First-principles data

[r2SCAN+U+rVV10] trigonal CrPbKCl6 (space group P312): average Bader charge of K = 0.88 e, average Bader charge of Pb = 1.34 e, average Bader charge of Cr = 1.68 e, average Bader charge of Cl = -0.65 e
[r2SCAN meta-GGA] rhombohedral Ag2Cu15La2 (space group R-3m): average Bader charge of La = 1.53 e, average Bader charge of Cu = -0.18 e, average Bader charge of Ag = -0.19 e
[r2SCAN+rVV10] triclinic C16H16O5S (space group P-1): average Bader charge of C = 0.12 e, average Bader charge of H = 0.07 e, average Bader charge of O = -1.27 e, average Bader charge of S = 3.26 e
[r2SCAN meta-GGA] Nb10Ga6N (space group P-31m): average Bader charge of Nb = 0.81 e, average Bader charge of Ga = -1.06 e, average Bader charge of N = -1.75 e
[r2SCAN meta-GGA] tetragonal AgPtPdFe (space group P4mm): average Bader charge of Fe = 0.86 e, average Bader charge of Pd = -0.40 e, average Bader charge of Pt = -0.60 e, average Bader charge of Ag = 0.13 e
[r2SCAN+rVV10] triclinic C16H10O4 (space group P-1): average Bader charge of C = 0.24 e, average Bader charge of H = 0.07 e, average Bader charge of O = -1.13 e
[r2SCAN+rVV10] trigonal CdIBr (space group P3m1): average Bader charge of Cd = 0.99 e, average Bader charge of I = -0.43 e, average Bader charge of Br = -0.56 e
[r2SCAN+U] monoclinic PuRb3F6 (space group P21/c): average Bader charge of Rb = 0.91 e, average Bader charge of Pu = 2.27 e, average Bader charge of F = -0.83 e
[r2SCAN+rVV10] rhombohedral EuRbFr2Cl6 (space group R-3m): average Bader charge of Fr = 0.90 e, average Bader charge of Rb = 0.85 e, average Bader charge of Eu = 2.00 e, average Bader charge of Cl = -0.78 e
[r2SCAN meta-GGA] monoclinic BiGdSr4O8 (space group P2/m): average Bader charge of Sr = 1.57 e, average Bader charge of Gd = 2.08 e, average Bader charge of Bi = 2.45 e, average Bader charge of O = -1.35 e
[r2SCAN meta-GGA] Mn2Co4GaSi (space group R-3m): average Bader charge of Mn = 0.57 e, average Bader charge of Co = -0.38 e, average Bader charge of Ga = 0.21 e, average Bader charge of Si = 0.17 e
[r2SCAN meta-GGA] tetragonal AuPdTi3 (space group I4mm): average Bader charge of Ti = 0.72 e, average Bader charge of Pd = -1.03 e, average Bader charge of Au = -1.12 e
[r2SCAN+U] orthorhombic AmCrO3 (space group Pnma): average Bader charge of Cr = 1.86 e, average Bader charge of Am = 2.07 e, average Bader charge of O = -1.31 e
[r2SCAN+U] monoclinic Ti2VO10P2 (space group P21/c): average Bader charge of Ti = 2.40 e, average Bader charge of V = 1.65 e, average Bader charge of P = 3.91 e, average Bader charge of O = -1.43 e
[r2SCAN meta-GGA] TiMnCoGa (space group Pmmm): average Bader charge of Ti = 1.25 e, average Bader charge of Mn = -0.13 e, average Bader charge of Co = -0.68 e, average Bader charge of Ga = -0.44 e
[r2SCAN+rVV10] tetragonal SnAc2O2 (space group I4/mmm): average Bader charge of Ac = 2.06 e, average Bader charge of Sn = -1.23 e, average Bader charge of O = -1.45 e